Computed values

| compound | space group | functional | remark | result |
|---|---|---|---|---|
| ZnCuAgSiTe$_4$ | I-4, #82 | PBEsol | doubtful | mean electron mass 0.06 m_e |
| ScHfNiRh | F-43m | r2SCAN | - | states at Fermi level with spin-orbit coupling 0.72 per eV per atom; cohesive energy with spin-orbit coupling 5.66 eV/atom |
| Al$_4$Co$_2$Mn | I4/mmm, #139 | r2SCAN | - | volume 13 Å³/atom |
| Eu | Im-3m | BEEF-vdW | - | volume 45 Å³/atom |